Electrons in Ba2ZnSb2 (Ibam) was studied in r²SCAN with spin–orbit coupling (remark: The undoped crystal's own electrons and holes change the coefficient by 10 μV/K or more up to 10¹⁹ per cm³ at 600 K and up to 10²⁰ at 900 K, and the second set's often at heavier doping and lower temperature too. Those values, of which some even have their sign reversed, hang on the gap, and on giving electrons and holes the same relaxation time. r2SCAN usually makes a gap too narrow. HSE06 gives these bands a gap of 0.58 eV), where its maximum power factor divided by relaxation time at 600 K with a Seebeck coefficient magnitude of at least 100 μV/K equals 23 ×10¹⁰ W/(m K² s).

P-type conduction in As4 Ga2 Mg1 Sn1 (I-42m, No. 121) was studied in HSE06 with spin–orbit coupling, where its maximum power factor per unit relaxation time (PF/τ) at room temperature equals 8.0 ×10¹⁰ W/(m K² s), its maximum power factor per unit relaxation time (PF/τ) at 600 K equals 29 ×10¹⁰ W/(m K² s) and its maximum power factor per unit relaxation time (PF/τ) at 900 K equals 57 ×10¹⁰ W/(m K² s).

Within r²SCAN with spin–orbit coupling, free carriers (electrons) in P1 Sb1 Sn1 Zn1 (Cc, No. 9) (remark: The undoped crystal's own electrons and holes change the coefficient by 10 μV/K or more up to 10¹⁸ per cm³ at 900 K, and the second set's often at heavier doping and lower temperature too. Those values hang on the gap, and on giving electrons and holes the same relaxation time. r2SCAN usually makes a gap too narrow. HSE06 gives these bands a gap of 0.91 eV) is found to have a maximum power factor per unit relaxation time (PF/τ) at room temperature of 15 ×10¹⁰ W/(m K² s), a maximum power factor per unit relaxation time (PF/τ) at 600 K of 51 ×10¹⁰ W/(m K² s) and a maximum power factor per unit relaxation time (PF/τ) at 900 K of 90 ×10¹⁰ W/(m K² s).

Within HSE06 with spin–orbit coupling, p-type conduction in lithium hexathiohypodiphosphate (P-3m1, No. 164) is found to have a maximum power factor per unit relaxation time (PF/τ) at room temperature of 7.9 ×10¹⁰ W/(m K² s), a maximum power factor per unit relaxation time (PF/τ) at 600 K of 18 ×10¹⁰ W/(m K² s) and a maximum power factor per unit relaxation time (PF/τ) at 900 K of 23 ×10¹⁰ W/(m K² s).

Within r²SCAN with spin–orbit coupling, free carriers (electrons) in molybdenum sulfoselenide (P-3m1, No. 164) (remark: The undoped crystal's own electrons and holes change the coefficient by 10 μV/K or more up to 10¹⁹ per cm³ at 900 K, and the second set's often at heavier doping and lower temperature too. Those values hang on the gap, and on giving electrons and holes the same relaxation time. r2SCAN usually makes a gap too narrow. HSE06 gives these bands a gap of 1.26 eV) is found to have a maximum power factor per unit relaxation time (PF/τ) at room temperature of 25 ×10¹⁰ W/(m K² s), a maximum power factor per unit relaxation time (PF/τ) at 600 K of 62 ×10¹⁰ W/(m K² s) and a maximum power factor per unit relaxation time (PF/τ) at 900 K of 86 ×10¹⁰ W/(m K² s).

Within r²SCAN with spin–orbit coupling, free carriers (electrons) in Os1 Sb1 Te1 (P21/c, No. 14) (remark: The undoped crystal's own electrons and holes change the coefficient by 10 μV/K or more up to 10¹⁹ per cm³ at 900 K, and the second set's often at heavier doping and lower temperature too. Those values hang on the gap, and on giving electrons and holes the same relaxation time. r2SCAN usually makes a gap too narrow. HSE06 gives these bands a gap of 1.34 eV) is found to have a maximum power factor divided by relaxation time at room temperature with a Seebeck coefficient magnitude of at least 100 μV/K of 4.6 ×10¹⁰ W/(m K² s).

Free carriers (electrons) in N12 P6 Se1 Zn4 (I-43m, No. 217) was studied in HSE06 with spin–orbit coupling, where its maximum power factor divided by relaxation time at room temperature with a Seebeck coefficient magnitude of at least 100 μV/K equals 3.9 ×10¹⁰ W/(m K² s) and its maximum power factor divided by relaxation time at 600 K with a Seebeck coefficient magnitude of at least 100 μV/K equals 20 ×10¹⁰ W/(m K² s).

Within HSE06 with spin–orbit coupling, electrons in Ge2SeS (R3m) is found to have a maximum power factor per unit relaxation time (PF/τ) at room temperature of 16 ×10¹⁰ W/(m K² s), a maximum power factor per unit relaxation time (PF/τ) at 600 K of 41 ×10¹⁰ W/(m K² s) and a maximum power factor per unit relaxation time (PF/τ) at 900 K of 70 ×10¹⁰ W/(m K² s).